{"compound": "C2NiO6Sr", "space_group": "No. 148", "method": "r2SCAN+U", "compression modulus [GPa]": 99}